Computed values

r2SCAN meta-GGA predicts that LaCu$_2$GaSi [P4/nmm] has a superconducting temperature at other mu star (0.10) of 0.76 K and a superconducting temperature at other mu star (0.16) of 0.12 K. PBEsol+SOC gives Rh3Zn2Sn [P-3m1] a superconducting temperature at other mu star (0.10) of 0.00 K and a superconducting temperature at other mu star (0.16) of 0.00 K. r2SCAN meta-GGA gives HfTiN$_2$ [I4$_1$/amd] a superconducting temperature at other mu star (0.10) of 18 K and a superconducting temperature at other mu star (0.16) of 12 K. r2SCAN meta-GGA gives Sr$_2$Rh$_4$ZnAs$_3$ [P-4m2] a superconducting temperature at other mu star (0.10) of 2.8 K and a superconducting temperature at other mu star (0.16) of 1.2 K.